Q: What does r²SCAN+rVV10 give for Li(110) on TaSi2(10−11) (C40 structure) (remark: this method failed its lab check)?
A: The ideal work of separation is 1.95 J m-2, the min(W_sep, 2γ_metal) is 1.10 J m-2 and the contact angle θ is 0 °.

Q: What does r²SCAN+rVV10 give for Ru(0001) on IrO2(101)?
A: The ideal work of separation is 3.50 J m-2, the shortest interatomic distance across the interface is 1.95 Å and the contact potential difference Φ(Ru) − Φ(IrO2) is -0.214 eV.

Q: What does r²SCAN+rVV10 give for PdTe(10-10) on Y3Ge5(001)?
A: The ideal work of separation is 1.49 J m-2, the shortest interatomic distance across the interface is 2.41 Å and the contact potential difference Φ(PdTe) − Φ(Y3Ge5) is 0.59 eV.

Task: estimate the r²SCAN+rVV10 result for Fm-3m Al(100) on P21/c ZrO2(111) (remark: this method failed a lab check: work of separation).
Answer: ideal work of separation 1.05 J m-2

Task: estimate the r²SCAN+rVV10 result for Hf(0001) on Au(111), fit 2.
Answer: ideal work of separation 3.98 J m-2, shortest interatomic distance across the interface 2.67 Å and contact potential difference Φ(Hf) − Φ(Au) -0.709 eV

Q: What does r²SCAN+rVV10 give for LaRhO3(001) on AlAs(110)?
A: The ideal work of separation is 2.50 J m-2, the shortest interatomic distance across the interface is 1.81 Å and the potential step due to the interface dipole is -1.11 eV.

Task: estimate the r²SCAN+rVV10 result for NaTaO3(001) with a Pd(001) overlayer (remark: this method failed a lab check: a work of adhesion's change between two substrates).
Answer: ideal work of separation 1.18 J m-2, min(W_sep, 2γ_metal) 1.18 J m-2 and contact angle θ 116 °

Q: What does r²SCAN+rVV10 give for Cr5B3(001) on BaI2(100) (remark: this method failed a lab check: work of separation)?
A: The ideal work of separation is 1.25 J m-2.

Q: What does r²SCAN+rVV10 give for K2Pt(111) on BeO(0001)A?
A: The ideal work of separation is 1.01 J m-2, the shortest interatomic distance across the interface is 2.59 Å and the potential step due to the interface dipole is -1.53 eV.

Q: What does r²SCAN+rVV10 give for Li(100) on YbSi2(11-20), fit 3?
A: The ideal work of separation is 1.46 J m-2 and the shortest interatomic distance across the interface is 2.48 Å.

Q: What does r²SCAN+rVV10 give for LiOH(001) on ZnO(10-10)?
A: The ideal work of separation is 0.698 J m-2, the shortest interatomic distance across the interface is 1.52 Å and the potential step due to the interface dipole is -2.33 eV.

Task: estimate the r²SCAN+rVV10 result for Fm-3m HfN(100) on Cmmm CdUO4(010) (remark: this method failed a lab check: work of separation).
Answer: ideal work of separation 3.05 J m-2